{"formula": "Pd6InSb", "sg": "P4/mmm", "xc": "r2SCAN", "unit cell volume (8 atoms) [Å³]": 128.9}
{"formula": "FePt2Ni", "sg": "P-6m2", "xc": "PBEsol", "unit cell volume [Å³]": 53.03, "number of formula units Z": 1, "volume per atom [Å³]": 13.26}